Formula	Symmetry	Functional	Result
Sn₅Se₆	#12	DFT-r2SCAN	cell volume (22 atoms) 608.5 Å³; volume per atom 27.66 Å³
BaSr3Sb2O	I4mm	r2SCAN+rVV10	cell volume 442.1 Å³; number of atoms in the cell 14; volume per atom 31.58 Å³